Calculated properties

r²SCANh predicts that Be13C5N2 (C2, No. 5) has a volume of the conventional unit cell of 1074 Å³ and a number of atoms in the cell of 160.
DFT-PBEsol gives NbPt2Pd6 (C2/m, No. 12) a unit cell volume (18 atoms) of 267.0 Å³.
PET-OMAD-S+D3(BJ) (machine-learned potential) gives cubic SrSnO3 a unit cell volume (Z = 1) of 65.62 Å³ and a volume per atom of 13.12 Å³.
r²SCAN+rVV10 gives CuZn2GaTe4 (I-42m, No. 121) a unit cell volume of 441.0 Å³, a number of atoms in the cell of 16 and a volume per atom of 27.56 Å³.